DFT results

monoclinic BaBiPt2Sb in P21/m was studied in HSE06 hybrid DFT, where its calculated band gap equals 0.00 eV.